{"compound": "Cs2 Pd2 Pt1", "space_group": "#164", "method": "r2SCAN", "volume of the conventional unit cell (5 atoms) [Å³]": 205.5, "volume per atom [Å³]": 41.09}
{"compound": "Hf1 Ir1 Si4 Ti2", "space_group": "#6", "method": "r2SCAN", "volume of the conventional unit cell [Å³]": 119.7, "number of formula units Z": 1}
{"compound": "Ta1 Zr1", "space_group": "#164", "method": "PET-OMAD-S (machine-learned potential)", "volume of the conventional unit cell [Å³]": 79.58, "number of formula units Z": 2}
{"compound": "cuprous chromite", "space_group": "#12", "method": "PET-OMat-S (machine-learned potential)", "remark": "doubtful", "volume of the conventional unit cell [Å³]": 91.83, "number of formula units Z": 2}
{"compound": "Al1 In2 O6 Sc1", "space_group": "#146", "method": "SevenNet-l3i5+D3(BJ) (machine-learned potential)", "volume of the conventional unit cell (hexagonal axes) [Å³]": 341.3, "number of atoms in the cell": 30}
{"compound": "Cl6 O4 S3", "space_group": "#5", "method": "r²SCAN+D4", "volume of the conventional unit cell (26 atoms) [Å³]": 571.7}
{"compound": "Ac2MnO5", "space_group": "Pnma", "method": "r²SCAN+rVV10", "volume of the conventional unit cell (Z = 4) [Å³]": 426.9, "volume per atom [Å³]": 13.34}
{"compound": "C16H14CuO6", "space_group": "#14", "method": "r²SCAN+rVV10", "volume of the conventional unit cell (Z = 2) [Å³]": 672.7}
{"compound": "Al7 Co6 Y7", "space_group": "#127", "method": "r2SCAN", "volume of the conventional unit cell (40 atoms) [Å³]": 746.0}
{"compound": "ordered Hf0.5Ti0.5O2", "space_group": "#31", "method": "PBEsol", "volume of the conventional unit cell [Å³]": 224.8, "number of atoms in the cell": 12}
{"compound": "Pb2 S3 Zn1", "space_group": "#164", "method": "PET-MAD-S 1.6 (machine-learned potential)", "volume of the conventional unit cell [Å³]": 274.0, "number of atoms in the cell": 12, "volume per atom [Å³]": 22.84}
{"compound": "Ac2Pt2In", "space_group": "P4/mbm", "method": "r2SCAN", "volume of the conventional unit cell (Z = 2) [Å³]": 270.1}
{"compound": "low cristobalite (silica)", "method": "non-SCC DFTB (tight binding)", "volume of the conventional unit cell (Z = 4) [Å³]": 162.2}
{"compound": "Bi1 Pu1 Rb2 S4", "space_group": "#10", "method": "r²SCAN+rVV10", "volume of the conventional unit cell (Z = 1) [Å³]": 227.3}
{"compound": "rubidium hexabromoplatinate", "space_group": "#186", "method": "r²SCAN+rVV10", "volume of the conventional unit cell [Å³]": 554.2, "number of formula units Z": 2}
{"compound": "Be1 Cd1 Hg3 S5", "space_group": "#1", "method": "r2SCAN", "volume of the conventional unit cell [Å³]": 230.4, "number of formula units Z": 1}